First-principles data

## tetragonal Hf$_{2}$RhCu$_{3}$ in P4mm, pressure: 4 GPa
r2SCAN+rVV10 results
calculated E$_{gap}$: 0.0 eV

## tetragonal TbSF in P4/nmm
HSE06 results
remark: 4f levels left out
calculated E$_{gap}$: 2.2 eV

## orthorhombic ordered Ba$_{0.5}$Sr$_{0.5}$O$_{2}$ in Cmmm
HSE06 results
calculated E$_{gap}$: 4.1 eV

## hexagonal KNbS$_{2}$ in P6$_{3}$/mmc
HSE06 results
calculated E$_{gap}$: 1.3 eV